1. In2SnTe in I-42d: PBEsol minimum optical phonon frequency ω_min at the Γ point (imaginary modes negative) 31.77 cm^-1, αV/3 (300 K) 5.695 ppm/°C, Gruneisen gamma at 300 K 0.542, Cp(300 K) 97.44 J/(mol K), 298.15 K entropy 189.12 J/(mol K)